Calculated properties

YMg5Pt6 in P2/m, No. 10; DFT-r2SCAN; reflectivity at 450 nm: 56 %; reflectivity at 550 nm: 63 %; reflectivity at 633 nm: 64 %; reflectivity at 650 nm: 64 %
Ca2Pt3CuAs4 in P-4m2, No. 115; DFT-r2SCAN; reflectivity at 450 nm: 33 %; reflectivity at 550 nm: 40 %; reflectivity at 633 nm: 55 %; reflectivity at 650 nm: 58 %